DFT results

PET-OMAD-S (machine-learned potential) run on B2 RuGa (Pm-3m) finished: mean linear thermal expansion coefficient at 300 K = 10.59 10⁻⁶/K, mean Grüneisen parameter at 300 K = 2.241, heat capacity at constant pressure at 300 K = 48.04 J/(mol K), entropy at 298.15 K = 64.54 J/(mol K)
DFT-r2SCAN run on Ag1 Hf2 Zn2 (P4/mbm) finished: energy above hull = 47 meV/atom, cohesive energy = 3.88 eV/atom, states at Fermi level = 0.52 per eV per atom, unenhanced Sommerfeld coefficient = 6.15 mJ/(mol K²), density = 11.15 g/cm³, formation energy with spin-orbit coupling = -0.169 eV/atom
DFT-r2SCAN run on half-Heusler TaRhSn finished: lowest optical phonon at the zone centre (negative if imaginary) = 161.3 cm⁻¹, mean linear thermal expansion coefficient at 300 K = 6.087 10⁻⁶/K, mean Grüneisen parameter at 300 K = 1.643, heat capacity at constant pressure at 300 K = 71.46 J/(mol K), entropy at 298.15 K = 100.05 J/(mol K)
DFT-PBEsol run on TaMo (Fd-3m) finished: lowest optical phonon at the zone centre (negative if imaginary) = 179.9 cm⁻¹, mean linear thermal expansion coefficient at 300 K = 5.647 10⁻⁶/K, mean Grüneisen parameter at 300 K = 1.702, heat capacity at constant pressure at 300 K = 48.48 J/(mol K), entropy at 298.15 K = 64.80 J/(mol K)